Simulation summary

| compound | functional | remark | electronic dielectric constant | static dielectric constant |
|---|---|---|---|---|
| amorphous Sn43Ga36In21 oxide | r2SCAN+rVV10 | a learned potential made the glass | 4.11 | 14.3 |